Computed values

| compound | space group | case | method | remark | charge-state transition level (+2/0) referenced to the VBM [eV] | charge-state transition level (+2/0) under the CBM [eV] |
|---|---|---|---|---|---|---|
| CdZn<sub>3</sub>O<sub>4</sub> | Pmn2<sub>1</sub> | vacancy on the O sublattice, site 2a at 0 0.8 0.13 | DD-RSH-CAM | further charges may be stable | 2.35 | 0.76 |